AgPdPt2O6 (Cmmm); r²SCAN; optical dielectric constant (real part, 633 nm) 13; ε″(633 nm) 9.3